Computed values

According to PET-OMAD-S (machine-learned potential), GaAlSbP in P3m1 (remark: doubtful: the cell and its end members may not have kept one structure) has an energy of mixing ΔE_mix (reference states: GaAlP₂ and GaAlSb₂, both in space group P3m1) of 105.8 meV atom⁻¹.